MgZrRuAg (P4mm), on the lattice of MgZrRuRh
functional: DFT (LDA)
calculated band gap E_g: 0.00 eV

pyrite-type GeN2 (Pa-3), Sn substituting for Ge, 1 in 8
functional: SOGGA11
energy of substitution: 1.11 eV